Calculated properties

| crystal | symmetry | method | remark | result |
|---|---|---|---|---|
| Co5Si | Amm2 | hybrid DFT (HSE06) | doubtful: this method may have relaxed the cell to another structure than the given one | DOS within ~0.4 eV of E_F 0.301 states/eV per atom; spin polarization P close to the Fermi level -34.40 % |
| half-Heusler LiAuSb | - | DFT (r2SCAN) | - | interband contribution to ε_2 at 3 eV 2.9; interband contribution to ε_2 at 5 eV 10 |
| La2RuPd | Amm2 | DFT (r2SCAN) | - | reflectivity at 450 nm 48 %; reflectivity at 550 nm 50 %; reflectivity at 633 nm 56 %; reflectivity at 650 nm 56 % |
| YbO(OH) | P2_1/m | DFT (r2SCAN) | - | largest spin magnetic moment in an atom-centered sphere 0.93 μB |